{"formula": "Ba2SrAl2SnO9", "sg": "P-3m1", "case": "+2.25% biaxial strain in the (0001) plane", "xc": "r²SCAN", "average of the two in-plane principal stresses (tension taken as positive) [GPa]": 6.813}